Computed values

When InVO4 (space group Cmcm, orthorhombic) is calculated with r2SCAN, quasi-harmonic to first order, the αV/3 at 300 K (r2SCAN) is 4.8 10⁻⁶/K, the mean αL (r²SCAN, 300–1000 K) is 6.0 10⁻⁶/K, the thermodynamic Gruneisen parameter γth at T = 300 K from the r2SCAN meta-GGA is 0.52 and the αV BT (300 K, r²SCAN) is 1.15 MPa/K.
We ran r2SCAN with spin–orbit coupling on CaCo2As2 (space group I4/mmm, tetragonal) and found that its spin magnetization μ₀M is 0.24 T.
When K2MoCl2F4 (space group C2/m, monoclinic) is calculated with r2SCAN+U, the occupation n_2p per F atom is 5.6 and the occupied F 2p band center relative to the valence band maximum is -4.11 eV.
We ran DD-RSH-CAM on hexagonal La2O3 (space group P-3m1, trigonal) (uniaxial ε_[1-100] = +2%, ε⊥ = 0) and found that its calculated direct band gap is 6.475 eV. When La2O3 (C-form, Ia-3) is measured, the optical gap is 5.6 eV (film, onset of strong absorption, UV absorption edge).
When RbMnThS4 (space group P-1) is calculated with r2SCAN+rVV10, the CBM effective mass is 2.50 mₑ.
We ran r2SCAN meta-GGA on Ba2PdIn7 (space group P-4m2) and found that its occupation n_5p per In atom is 2.3 and its indium 5p band centre (filled states only, Fermi level at zero) is -2.74 eV.
When Ra2AsI (space group R-3m, rhombohedral) (-1% [11-20] uniaxial strain) is calculated with r2SCAN meta-GGA, the ε(0) is 11.8.
We ran r2SCAN+U on ZnScCrO4 (space group Imma, orthorhombic) (300 K) and found that its median MFP of heat-carrying phonons is 170 nm, its median vg (heat carriers) is 3.8 km/s and its median lifetime of the phonons responsible for heat conduction is 41 ps.